First-principles data

Task: estimate the HSE06+D3 result for Al2BrClTe2 in Cm.
Answer: unit cell volume 406.7 Å³, number of atoms in the cell 12 and volume per atom 33.89 Å³